Simulation summary

r2SCAN predicts that Rb3Ag (space group C2/m) has a volume of the unit cell of 1055 Å³ and a number of formula units Z of 4.